formula; space group; system; theory; remark; result; expt.
AlCu5Ag2; I4/mmm, no. 139; -; HSE06 hybrid DFT; -; density of states within about 0.2 eV of the Fermi level 0.184 states/eV per atom; -
lithium cyanamide; I4/mmm, no. 139; -; r2SCAN meta-GGA; -; "density 1.53 g/cm³; energy above competing phases -367 meV/atom; cohesive energy 4.83 eV/atom"; density 1.51 g/cm³ (tetragonal)
Mg3ScZr2; C2/m; Ti substituting for Zr (next to 3 Mg, 3 Sc and 6 Zr), 1 in 12; MS-B86bl; -; density of states within about 0.4 eV of the Fermi level 0.904 states/eV per atom; -
Ta2ZrTe6; C2/m, no. 12; -; r2SCAN+rVV10; -; "nearest neighbours (Ta–Te) 2.78 Å; nearest neighbours (Zr–Te) 2.87 Å"; -
cadmium bromide; P63mc, no. 186; -; r2SCAN meta-GGA; -; "powder d 0.68 pm/V; largest d with pump and harmonic polarised alike 0.82 pm/V; Miller ratio 0.029 pm/V"; -
NbMnTe5; P21/m, no. 11; -; r2SCAN+rVV10; -; magnetic moment 0.56 μB per atom; -
NbRhGa2; P4/mmm; -; r2SCAN meta-GGA; -; "field gradient Vzz (Nb) 6.07 ×10²¹ V/m²; field gradient's asymmetry (Nb) 0.00; quadrupole coupling size (Nb) 47.0 MHz; highest NQR line (Nb) 7.83 MHz; field gradient Vzz (Rh) 4.17 ×10²¹ V/m²; field gradient's asymmetry (Rh) 0.00"; -
Ni5Nb2Te6; P-1, no. 2; -; r2SCAN meta-GGA; -; "mean Bader charge (Ni) -0.11 e; mean Bader charge (Nb) 1.27 e; mean Bader charge (Te) -0.33 e"; -
K4Al3Si3O12Cl; P-43n; -; r2SCAN meta-GGA; -; "strongest Raman line 410 cm-1; strongest Raman line percent of area 29; strongest Raman line efficiency 6.0 ×10⁻⁹ per cm per sr; total Raman efficiency 21 ×10⁻⁹ per cm per sr; mean electronic permittivity 2.20"; -
Pb8Ge7VF48; P-1, no. 2; -; PBE0; -; volume 16.5 Å³ per atom; -
α-AlCe3; -; -; r2SCAN meta-GGA; -; "width of hyperbolic range 0.00 eV; mean interband ε2 from 800 to 2500 nm 55"; -
a-Se-Ge-Te (46 at.% Ge and 5 at.% Te, balance Se); -; -; r2SCAN+rVV10; a learned potential made the glass; "mean Born charge (Ge) 2.18 e; mean Born charge (Se) -1.90 e; mean Born charge (Te) -1.37 e"; -
BiAu2As; R-3m, no. 166; -; r2SCAN meta-GGA; -; "width of hyperbolic range 0.00 eV; mean interband ε2 from 800 to 2500 nm 65"; -
bismuthinite (bismuth sulfide); -; electrons as charge carriers; HSE06 with spin–orbit coupling; -; "Seebeck coefficient at 900 K (doping 1e+18 per cm³) -599 μV/K; Seebeck coefficient at 900 K (doping 1e+19 per cm³) -402 μV/K; Seebeck coefficient at 900 K (doping 1e+20 per cm³) -209 μV/K; Seebeck coefficient at 900 K (doping 1e+21 per cm³) -67 μV/K"; -
TiAgF6; P-1, no. 2; -; r2SCAN meta-GGA; -; "density 4.04 g/cm³; energy above competing phases -6 meV/atom; cohesive energy 4.37 eV/atom"; -
Sn3La5; I4/mcm, no. 140; -; r2SCAN meta-GGA; -; "electrons per atom (filled shells, Sn 5p) 2.9; band centre from the Fermi level (filled shells, Sn 5p) -1.72 eV"; -
cubic LiBr(110)/InSe(0001) (P-6m2); -; -; r2SCAN+rVV10; -; "work of separation 0.166 J/m²; shortest distance across 3.53 Å; interface dipole 0.154 eV"; -
Fe4TmGe2; P42/mnm, no. 136; -; r2SCAN meta-GGA; -; density 8.55 g/cm³; -
GaAuLa2Se5; Cmc21, no. 36; -; r2SCAN+rVV10; -; volume 25.1 Å³ per atom; -
Rh3Sb; Pm-3m, no. 221; -; r2SCAN meta-GGA; -; formation energy -0.27 eV per atom; -
SnPdLa; Pnma, no. 62; wavelength: 800, thickness: 10; DFT (PBEsol); -; "least plasma energy over polarisations 2.63 eV; ratio of the second-greatest to the greatest of the three principal plasma energies 0.93; reflectance at 800 nm 49 %; plasmonic quality −ε1/ε2 at 800 nm 0.00; lightness L* 76; redness a* -2"; -
In2Au; Fm-3m, no. 225; -; DFT-LDA; -; lowest optical phonon at the zone centre (negative if imaginary) 122.8 cm⁻¹; -
Zn4AsPN6; Cm; +2% biaxial strain in the (010) plane, other dimensions held; HSE03; -; calculated band gap 2.93 eV; -
Al4TiSc; F-43m, no. 216; on the lattice of ScHfAl4; r2SCAN meta-GGA; -; "mean distance to the nearest neighbour 2.795 Å; mean distance from the Ti site to its 16 nearest neighbours 3.137 Å"; -